Computed values

crystal	symmetry	case	method	remark	mean lengths of the given structures bonds (Hf–O) [Å]	mean lengths of the given structures bonds (Zr–O) [Å]
SrHf0.125Zr0.875O3	I4/mcm	random alloy	r²SCAN	The cell didn't keep the structure that is given, since the atoms of one kind of site moved 0.37 Å together, so its values are those of a distorted form	2.08	2.10